r²SCAN+rVV10 run on S-Ge-Sb glass (31 at.% Ge and 11 at.% Sb, balance S) (remark: a learned potential made the glass) finished: mass per unit volume = 3.477 g/cm³, Young's modulus (Y) = 24.087 GPa, ⟨CN⟩ = 2.727, avg. bond length = 2.333 Å, energy of formation = -0.225 eV atom⁻¹
WC run on MnAu4Mg3 in I4/mmm (remark: doubtful: it includes the strain energy of another functional's geometry) finished: ΔEf = -0.46 eV atom⁻¹